Calculated properties

wolframite-type indium tantalate by BEEF-vdW => bulk modulus K 163 GPa; vs experiment: bulk modulus 179 GPa (wolframite)
hexagonal Ta4CN3 in P-6m2 by r²SCAN => bulk modulus K 343 GPa
cubic PdSnTe in F-43m by HSE => bulk modulus K 77 GPa
tetragonal TiCu3Zn4 in P4/mmm by r²SCAN => bulk modulus K 123 GPa
orthorhombic Nb8Pd in Fmmm by r²SCAN => bulk modulus K 183 GPa
trigonal SrAgAlF6 in P-31c by r²SCAN => bulk modulus K 63 GPa
CrNb2O3 in P4/mmm by r²SCAN => bulk modulus K 242 GPa
tetragonal ScCo4Sn4Ge2 in I-42m by r²SCAN => bulk modulus K 126 GPa
hexagonal gadolinium trihydride in P63/mmc by r²SCAN => bulk modulus K 84 GPa; vs experiment: GdH3 (hexagonal (hcp metal sublattice)): bulk modulus 80 GPa (pressure derivative fixed at 4, equation of state fit)
monoclinic La4RhIrSe2 in P2/m by r²SCAN+rVV10 => bulk modulus K 75 GPa
tetragonal Sr2Zn3As2O2 in I4/mmm by r²SCAN => bulk modulus K 75 GPa
Y2MgRu3 in P63/mmc by r²SCAN => bulk modulus K 123 GPa
monoclinic Zr5Mo in C2/m by r²SCAN => bulk modulus K 98 GPa
triclinic Ba12NiRu3O28 in P1 by r²SCAN => bulk modulus K 69 GPa
triclinic BaAg2Te2 in P-1 by r²SCAN+rVV10 => bulk modulus K 39 GPa
tetragonal BaNd2MnSeS4 in I4/mcm by r²SCAN => bulk modulus K 61 GPa
Ba3GdRu2O9 in P63/mmc by r²SCAN => bulk modulus K 126 GPa
Nb2CSe2 in R-3m by r²SCAN+rVV10 => bulk modulus K 68 GPa
tetragonal LaThH4 in I41/amd by r²SCAN => bulk modulus K 80 GPa
tetragonal VRuGa in I4mm by r²SCAN => bulk modulus K 212 GPa
Ti5O2 in C2/c by MACE-MPA-0 (machine-learned potential) => bulk modulus K 139 GPa
cubic HfGe in Fm-3m by PET-OMAD-S (machine-learned potential) => bulk modulus K 121 GPa
Cr2RuRh in Pmmn by r²SCAN => bulk modulus K 198 GPa
tetragonal CdSc2S4 in P-42m by HSE => bulk modulus K 32 GPa
tetragonal TiMnPd6 in P4/mmm by r²SCAN => bulk modulus K 175 GPa
monoclinic Cu5Sn2S7 in C2 by r²SCAN => bulk modulus K 78 GPa
Sc5As4Te in Immm by r²SCAN => bulk modulus K 86 GPa
Ag3PSe4 in P-43m by r²SCAN => bulk modulus K 51 GPa
tetragonal Pd3CuZn2 in P4/mmm by r²SCAN => bulk modulus K 165 GPa
tetragonal AlCrMoO6 in P42nm by r²SCAN+U => bulk modulus K 229 GPa
orthorhombic Ta6Mo5Mn in Immm by r²SCAN => bulk modulus K 196 GPa
tetragonal V2CoNiIr2Al2 in P-4m2 by r²SCAN => bulk modulus K 225 GPa